- copper selenophosphate in P-43m, #215: r²SCAN ε_1 at 633 nm 10, imaginary dielectric function ε_2(633 nm) 8.0
- CaAlTaO5 (calcium aluminum tantalum oxide) in C2/c, #15, Mn_Ta defect: HSE (−2/−3) charge transition level below the CBM 1.21 eV